A sheet of PtPI (P3m1) (4 layers) was studied in PBE+D3(BJ), where its cleavage energy equals 0.78 J/m2.
Within PBE+D3(BJ), a sheet of trigonal ReSSe (P-3m1) (1-layer slab) is found to have a cleavage energy of 0.64 J/m2.
Within PET-OMat-S+D3(BJ) (machine-learned potential), a sheet of monoclinic In$_2$TeSe (Cm) (1-layer slab) is found to have a cleavage energy of 0.30 J/m2.
A sheet of graphite (C) (P63/mmc) (2 layers) was studied in DFT-LDA, where its cleavage energy equals 0.14 J/m2.
Within r2SCAN+rVV10, a sheet of GeSb2Te4 (R3m) (2 layers) is found to have a cleavage energy of 0.35 J/m2.
Within PET-MAD-S 1.6+D3(BJ) (machine-learned potential), a sheet of rhombohedral BiSbTe$_2$Se (R3m) (1-layer slab) is found to have a cleavage energy of 0.38 J/m2.
Within PBE+D3(BJ), a sheet of trigonal TiS$_2$ (P-3m1) (1-layer slab) is found to have a cleavage energy of 0.53 J/m2.
A sheet of Sb2Se2Te (R3m) (3 layers) was studied in PBE+D3(BJ), where its cleavage energy equals 0.49 J/m2.
Within PET-OMat-S+D3(BJ) (machine-learned potential), a sheet of TaVO5 (P21/m) (1 layer) is found to have a cleavage energy of 0.47 J/m2.
A sheet of NbSTe (R3m) (1 layer) was studied in PBE+D3(BJ), where its cleavage energy equals 0.65 J/m2.
Within PBE+D3(BJ), a sheet of monoclinic SnTiS$_4$ (C2/m) (1-layer slab) is found to have a cleavage energy of 0.39 J/m2.
A sheet of tetragonal Fe$_2$AsCl (P4mm) (thickness of 2 layers) was studied in PBE+D3(BJ), where its cleavage energy equals 0.41 J/m2.
Within PBE+D3(BJ), a sheet of InGaSe2 (P63mc) (1 layer) is found to have a cleavage energy of 0.30 J/m2.
A sheet of rhombohedral ZrSeTe (R3m) (1-layer slab) was studied in PBE+D3(BJ), where its cleavage energy equals 0.42 J/m2.
A sheet of rhombohedral BN (thickness of 5 layers) was studied in rev-vdW-DF2, where its cleavage energy equals 0.39 J/m2.
A sheet of WMoS3Se (Cm) (1 layer) was studied in r2SCAN+D3(BJ), where its cleavage energy equals 0.45 J/m2.
Within MACE-MPA-0+D3(BJ) (machine-learned potential), a sheet of monoclinic Sn$_2$S$_3$Se (Pm) (thickness of 2 layers) is found to have a cleavage energy of 0.36 J/m2.
Within PBE+D3(BJ), a sheet of monoclinic SnZrS$_4$ (P2/m) (1-layer slab) is found to have a cleavage energy of 0.35 J/m2.
A sheet of GaSe (P-6m2) (2 layers) was studied in PBE+D3(BJ), where its cleavage energy equals 0.31 J/m2.
Within PBE+D3(BJ), a sheet of monoclinic BiLiBr$_4$ (C2/m) (thickness of 2 layers) is found to have a cleavage energy of 0.21 J/m2.
Within vdW-DF-cx, a sheet of trigonal SnSTe (P3m1) (thickness of 4 layers) is found to have a cleavage energy of 0.42 J/m2.
Within PET-MAD-S 1.6+D3(BJ) (machine-learned potential), a sheet of Sb4S3Se3 (Pm) (2 layers) is found to have a cleavage energy of 0.41 J/m2.
A sheet of rhombohedral PtPdSTe (R3m) (thickness of 2 layers) was studied in optB88-vdW, where its cleavage energy equals 0.68 J/m2.
Within PBE+D3(BJ), a sheet of rhombohedral CdPbTe$_2$ (R3m) (thickness of 3 layers) is found to have a cleavage energy of 0.35 J/m2.